At the DFT (r2SCAN) level, LaAgIn₃ (space group I4mm, #107) shows a per-atom electron population of the occupied In(5s) states of 1.1, an occupied In 5s band center relative to the Fermi level of -5.80 eV, a per-atom electron population of the occupied In(5p) states of 2.2 and an occupied In 5p band center relative to the Fermi level of -2.91 eV.
According to DFT (r2SCAN), CaSF (space group Cmce, #64) has a mean vibrational wavenumber of the Ca sublattice of 196 1/cm, a mean vibrational wavenumber of the S sublattice of 238 1/cm and a mean vibrational wavenumber of the F sublattice of 245 1/cm.
At the r2SCAN+rVV10 level, the (001) surface of AuIn4S3 (space group Pmmn) (ending in In over Au) shows an average surface stress (fxx + fyy)/2 (positive in tension) of -0.5 N/m.
According to DFT (r2SCAN), Hf₂Zr₃In₃ (space group Immm, #71) has a bulk elastic modulus of 105 GPa.
According to r2SCAN+rVV10 with HSE06 band edges, antiperovskite Sr₃BiN(110) on a tetragonal InGaSb₂(100) [zincblende (110)] substrate has a conduction band lineup (film measured from the substrate) of 0.47 eV.
At the DFT (r2SCAN) level, Ca₄MgGa₃ (space group P4/mmm, #123) shows an electronic density of states at the Fermi level N(EF) of 0.51 per eV per atom.
According to DFT (r2SCAN), CaInGa₃ (space group Pmn2₁, #31) has a G-modulus of 32.8 GPa, a Young's modulus of 81.8 GPa, a negative ratio of transverse to axial strain of 0.25, a density of 5.46 g/cc, a bulk modulus B of 53.9 GPa and an A^U of 0.69.
According to DFT (r2SCAN), MnScGaS₄ (space group Pnma, #62) has a distance to the convex hull of 21 meV per atom, a crystal binding energy relative to isolated atoms of 4.52 eV atom⁻¹ and a density of 3.43 g/cc.
At the DFT (r2SCAN) level, Ti₃CSb (space group Cmcm, #63) shows a 44 component of the elastic stiffness tensor in Voigt notation of 86.7 GPa, a 55 component of the elastic stiffness tensor in Voigt notation of 101 GPa and a 66 component of the elastic stiffness tensor in Voigt notation of 105 GPa.
According to DFT (r2SCAN), VNi₆Si (space group P4/mmm, #123) (+1.6% uniaxial deformation along [100]) has a V/N of 10.7 A^3/atom.
According to hybrid DFT (HSE06), KCu₂Mg₂V₃O₁₂ (space group C2/c, #15) has a computed Eg of 3.47 eV.
According to DFT (r2SCAN), TiVB₄ (space group Immm, #71) has an interband ε2 at 0.5 eV of 50, an interband ε2 at 0.75 eV of 33, an interband ε2 at 1 eV of 23, an interband ε2 at 1.25 eV of 22, an interband ε2 at 1.5 eV of 22 and an interband ε2 at 2 eV of 22.
According to hybrid DFT (HSE06), Ti2CN4 (space group P-3m1) has a V/N of 10.4 A^3/atom.
According to DFT-PBEsol, PtHg₄Cu₃ (space group Pmmm, #47) has a V/N of 16.2 A^3/atom.
At the DFT (r2SCAN) level, the (0001) facet of SrMg₂P₂ (space group P3̄m1, #164) (terminated by Mg over P, from the bulk band edges) shows a surface electron affinity χ of 2.17 eV.
At the r2SCAN+rVV10 level, Al₀.₆₅Si₀.₃₅O₁.₂₁₈N₀.₃₀₅ glass (remark: a learned potential made the glass; this method failed its lab check; its conductivities tend to be low) shows a κAF at 100 K of 0.511 W/m·K, a κAF at 150 K of 0.803 W/m·K, a κAF at 200 K of 1.03 W/m·K, a κAF at 250 K of 1.19 W/m·K, a κAF at 400 K of 1.47 W/m·K and a κAF at 500 K of 1.57 W/m·K.
According to DFT (r2SCAN), the (100) facet of BaAu₂Sn₂ (space group P4/nmm, #129) (terminated by BaAu₂Sn₂ over BaAu₂Sn₂) has a surface energy σ of 0.65 J m⁻².
At the DFT (r2SCAN) level, MnCr₂Se₂S₂ (space group F4̄3m, #216) shows a magnetic moment of 0.86 Bohr magnetons per atom. Experiment gives MnCr2Se2S2 (spinel, Fd-3m) a saturation moment per atom of 0.369 μB (1.5 K, extrapolated to zero field, magnetization).
At the r2SCAN + SOC level, holes in MgHgSe2 (space group Pmn21) (remark: The undoped crystal's own electrons and holes change the coefficient by 10 μV/K or more up to 10¹⁸ per cm³ at 900 K, and the second set's often at heavier doping and lower temperature too. Those values hang on the gap, and on giving electrons and holes the same relaxation time. r2SCAN usually makes a gap too narrow. HSE06 gives these bands a gap of 1.31 eV) shows a highest power factor normalised by the relaxation time at room temperature of 8.5 ×10¹⁰ W/(m K² s), a highest power factor normalised by the relaxation time at 600 K of 15 ×10¹⁰ W/(m K² s) and a highest power factor normalised by the relaxation time at 900 K of 24 ×10¹⁰ W/(m K² s).
According to r2SCAN+rVV10, Bi(TeO₃)I (space group P2₁/c, #14) has a per-atom electron population of the occupied Te(5p) states of 1.9, a VBM-referenced center of mass of the occupied Te 5p partial DOS of -4.72 eV, a per-atom electron population of the occupied I(5p) states of 5.4, a VBM-referenced center of mass of the occupied I 5p partial DOS of -0.86 eV, a per-atom electron population of the occupied O(2p) states of 5.0 and a VBM-referenced center of mass of the occupied O 2p partial DOS of -3.36 eV.
At the DFT (r2SCAN) level, Ca₂GaGe₂ (space group P4/mbm, #127) shows a principal EFG component Vzz at the Ca site of 1.46 ×10²¹ V/m², a Ca quadrupolar asymmetry parameter ηQ of 0.34, an abs(CQ) for Ca of 1.44 MHz, a highest NQR transition frequency for Ca of 0.304 MHz, a principal EFG component Vzz at the Ga site of -2.97 ×10²¹ V/m² and a Ga quadrupolar asymmetry parameter ηQ of 0.00.
According to DFT (r2SCAN), CsNiO2 (space group Cmcm) (spins alternating (001) planes) has a density of 4.269 g/cc and an average nearest-neighbor distance ⟨dNN⟩ of 2.099 angstrom.
According to r2SCAN+rVV10, 29.8In₂O₃·22.9Ga₂O₃·29ZnO·18.3SnO₂ glass (remark: a learned potential made the glass) has a density of 6.212 g/cc, a Young's modulus of 108.330 GPa, an average cation coordination of 5.168, an average nearest-neighbor bond length of 2.052 angstrom and a formation energy relative to the pure elements of -1.816 eV atom⁻¹.
At the r2SCAN with HSE06 band edges level, epitaxial SrF₂/Si(111) (remark: this method failed its lab check) shows a valence band offset (barrier for holes from the semiconductor into the insulator) of 7.08 eV and a CBM of the insulator above the VBM of the semiconductor of 2.32 eV.